Calculated properties

## Cd1 Hg4 S3 Se1 Te1 (C222)
DFT (LDA) results
remark: doubtful: it includes the strain energy of another functional's geometry
mixing energy relative to CdHg$_{4}$Se$_{4}$Te and CdHg$_{4}$S$_{4}$Te in the I$\bar{4}$m2 structure: 5.611 meV/atom